{"compound": "W3Mo", "space_group": "I4/mmm", "method": "PBEsol + spin-orbit coupling", "energy below which phonons contribute half of the electrical resistivity at 77 K [meV]": 20}
{"compound": "Hf2ZrN", "space_group": "Cmmm", "method": "PBEsol + spin-orbit coupling", "energy below which phonons contribute half of the electrical resistivity at 77 K [meV]": 16}
{"compound": "TbNi4B", "space_group": "P6/mmm", "method": "r2SCAN meta-GGA", "energy below which phonons contribute half of the electrical resistivity at 77 K [meV]": 14}
{"compound": "Hf2PdSb3", "space_group": "P-4m2", "method": "PBEsol + spin-orbit coupling", "energy below which phonons contribute half of the electrical resistivity at 77 K [meV]": 10}
{"compound": "BiPtSe", "space_group": "P2_13", "method": "r2SCAN meta-GGA", "energy below which phonons contribute half of the electrical resistivity at 77 K [meV]": 8.9}
{"compound": "TbAl2Si2", "space_group": "P-3m1", "method": "r2SCAN meta-GGA", "energy below which phonons contribute half of the electrical resistivity at 77 K [meV]": 11}
{"compound": "Ir5Sn7", "space_group": "I4mm", "method": "r2SCAN meta-GGA", "energy below which phonons contribute half of the electrical resistivity at 77 K [meV]": 9.6}
{"compound": "Ru2Al3", "space_group": "I4/mmm", "method": "r2SCAN meta-GGA", "energy below which phonons contribute half of the electrical resistivity at 77 K [meV]": 18}